MACE-MPA-0 (machine-learned potential) predicts that WMoO6 in P4/mmm has a conventional cell volume (8 atoms) of 114.7 Å³ and a volume per atom of 14.34 Å³.